Computed values

With r2SCAN meta-GGA, we obtain for Ni4SnY [P6/mmm] a total magnetic moment per formula unit of 0.58 μB. With r2SCAN meta-GGA, we obtain for AlCaScSi2 [Pnma] a total magnetic moment of 0.00 μB per formula unit. Calculations on CuO4YZn2 [P-3m1] with r2SCAN meta-GGA yield a total spin moment of 0.00 μB per formula unit. With r2SCAN meta-GGA, we obtain for AuBe5-type Cu5Zr a total spin moment of 0.00 μB per formula unit.